DFT results

Compound	Space group	Theory	Result
SrMg2Bi2	P-3m1	r2SCAN+rVV10	centroid of the Sr-projected phonon DOS 98 cm-1; centroid of the Mg-projected phonon DOS 203 cm-1; centroid of the Bi-projected phonon DOS 75 cm-1
tetragonal LaNaO4Ti	No. 129	r2SCAN meta-GGA	centroid of the Na-projected phonon DOS 145 cm-1; centroid of the La-projected phonon DOS 139 cm-1; centroid of the Ti-projected phonon DOS 360 cm-1; centroid of the O-projected phonon DOS 382 cm-1
trigonal As2Pd3S8	No. 164	r2SCAN+rVV10	centroid of the Pd-projected phonon DOS 155 cm-1; centroid of the As-projected phonon DOS 216 cm-1; centroid of the S-projected phonon DOS 255 cm-1
monoclinic Bi3S6Sc	No. 11	r2SCAN+rVV10	centroid of the Bi-projected phonon DOS 79 cm-1; centroid of the Sc-projected phonon DOS 162 cm-1; centroid of the S-projected phonon DOS 213 cm-1
monoclinic Cu2Ge(PO4)2(OH)2·4H2O	No. 14	r2SCAN meta-GGA	centroid of the Cu-projected phonon DOS 202 cm-1; centroid of the Ge-projected phonon DOS 277 cm-1; centroid of the H-projected phonon DOS 1686 cm-1; centroid of the P-projected phonon DOS 644 cm-1; centroid of the O-projected phonon DOS 481 cm-1
monoclinic CdTe3Zn2	No. 9	r2SCAN+rVV10	centroid of the Cd-projected phonon DOS 98 cm-1; centroid of the Zn-projected phonon DOS 137 cm-1; centroid of the Te-projected phonon DOS 114 cm-1
triclinic Be8Na6O11	No. 2	r2SCAN meta-GGA	centroid of the Na-projected phonon DOS 182 cm-1; centroid of the Be-projected phonon DOS 705 cm-1; centroid of the O-projected phonon DOS 469 cm-1
CaZn2TeO6	R3	r2SCAN meta-GGA	centroid of the Ca-projected phonon DOS 241 cm-1; centroid of the Zn-projected phonon DOS 163 cm-1; centroid of the Te-projected phonon DOS 256 cm-1; centroid of the O-projected phonon DOS 444 cm-1
orthorhombic AuSn	No. 62	r2SCAN meta-GGA	centroid of the Au-projected phonon DOS 69 cm-1; centroid of the Sn-projected phonon DOS 92 cm-1
BaLa3Ti4O12	P1	r2SCAN+U	centroid of the Ba-projected phonon DOS 121 cm-1; centroid of the La-projected phonon DOS 117 cm-1; centroid of the Ti-projected phonon DOS 305 cm-1; centroid of the O-projected phonon DOS 379 cm-1
Cu2MnSnTe2Se2	C2	r2SCAN+rVV10	centroid of the Cu-projected phonon DOS 121 cm-1; centroid of the Mn-projected phonon DOS 157 cm-1; centroid of the Sn-projected phonon DOS 131 cm-1; centroid of the Te-projected phonon DOS 113 cm-1; centroid of the Se-projected phonon DOS 149 cm-1
orthorhombic CrLaS3	No. 62	r2SCAN meta-GGA	centroid of the La-projected phonon DOS 111 cm-1; centroid of the Cr-projected phonon DOS 220 cm-1; centroid of the S-projected phonon DOS 245 cm-1